Computed values

Formula & Space group & Functional & Result \\
\hline
UP₂S₆ & P4₂/m, no. 84 & r2SCAN+rVV10 & hull distance 0.0 meV per atom; cohesive energy E_c 4.32 eV/atom; mass density 3.59 g/cm^3; formation energy with SOC -0.812 eV/atom \\
KLaPdO₃ & C2/m, no. 12 & r²SCAN & hull distance 0.0 meV per atom; cohesive energy E_c 5.08 eV/atom; mass density 5.74 g/cm^3 \\
Cs6Si2OS6 & P21/c & r2SCAN+rVV10 & hull distance 0.0 meV per atom; cohesive energy E_c 3.97 eV/atom; mass density 3.68 g/cm^3 \\
PaOSI & R3m, no. 160 & r2SCAN+rVV10 & hull distance 13 meV per atom; cohesive energy E_c 5.89 eV/atom; mass density 7.21 g/cm^3; formation energy with SOC -2.340 eV/atom \\
Li5TaO5 & C2/c & r²SCAN & hull distance 42 meV per atom; cohesive energy E_c 5.22 eV/atom; mass density 4.34 g/cm^3; formation energy with SOC -2.487 eV/atom \\
VSeCl & C2/m, no. 12 & r2SCAN+rVV10 & hull distance 0.0 meV per atom; cohesive energy E_c 4.31 eV/atom; mass density 4.26 g/cm^3 \\
Ag₂Cr₃TaS₈ & Pmna, no. 53 & r²SCAN & hull distance 0.0 meV per atom; cohesive energy E_c 4.30 eV/atom; mass density 4.98 g/cm^3; formation energy with SOC -0.889 eV/atom \\
BaSr₂CdBr₈ & P2/m, no. 10 & r2SCAN+rVV10 & hull distance 89 meV per atom; cohesive energy E_c 3.63 eV/atom; mass density 4.10 g/cm^3 \\
Ba₅HfN₄F₂ & Amm2, no. 38 & r²SCAN & hull distance 36 meV per atom; cohesive energy E_c 4.92 eV/atom; mass density 6.04 g/cm^3; formation energy with SOC -1.801 eV/atom \\
Fr₂RaI₄ & C2/m, no. 12 & r2SCAN+rVV10 & hull distance 55 meV per atom; mass density 5.26 g/cm^3; formation energy with SOC -1.812 eV/atom \\
RbTlSnS₃ & Cmcm, no. 63 & r2SCAN+rVV10 & hull distance 21 meV per atom; cohesive energy E_c 3.44 eV/atom; mass density 4.89 g/cm^3; formation energy with SOC -0.769 eV/atom \\
Ba₂BePaS₅ & P2₁, no. 4 & r2SCAN+rVV10 & hull distance 45 meV per atom; cohesive energy E_c 5.39 eV/atom; mass density 4.79 g/cm^3; formation energy with SOC -1.992 eV/atom \\